First-principles data

1. Mg$_4$ZnSe$_5$ (magnesium zinc selenide) in R3m: r²SCAN, harmonic r²SCAN-calculated S$_{vib}$ at 298 K 331 J/(mol K), highest Γ-point phonon frequency without LO-TO splitting (r2SCAN) 335 cm-1, largest imaginary phonon frequency (r2SCAN, given as negative, 0 if none) 0 cm-1, r2SCAN frequency of the lowest optical mode at Γ (negative values denote imaginary frequencies) 34 cm-1, mean phonon wavenumber at the r²SCAN level 184 cm-1, vibrational zero-point energy at the r²SCAN level 34.2 meV per atom
2. intermetallic TiAg$_2$ in P6/mmm: r2SCAN meta-GGA E$_{hull}$ 151 meV per atom, E$_{coh}$ 3.36 eV atom⁻¹, total DOS at the Fermi energy 0.76 per eV per atom, γ$_{band}$ 5.34 mJ/(mol K²), density 8.62 g/cc